## TiFeN2 (space group P4/nmm)
DFT-r2SCAN results
unit cell volume: 75.76 Å³
number of formula units Z: 2

## Mo2BSi (space group P63/mmc)
DFT-PBEsol results
cell volume (8 atoms): 102.6 Å³

## NbSTe (space group P3m1)
PBE+D3(BJ) results
unit cell volume (Z = 4): 262.1 Å³

## silver vanadium trioxide (space group Fd-3m)
PET-MAD-S 1.6+D3(BJ) (machine-learned potential) results
volume of the conventional unit cell: 946.8 Å³
number of formula units Z: 16

## MgZnNiPtS4 (space group P42mc)
r²SCAN+rVV10 results
unit cell volume (16 atoms): 308.6 Å³
volume per atom: 19.29 Å³

## Cs3SO4Br (space group P-43m)
r²SCAN+rVV10 results
unit cell volume: 268.2 Å³
number of atoms in the cell: 9

## In3Pd2 (space group P4/mbm)
DFT-r2SCAN results
conventional cell volume (10 atoms): 193.5 Å³

## laurite (ruthenium(IV) sulfide)
rVV10 results
unit cell volume: 187.0 Å³
number of formula units Z: 4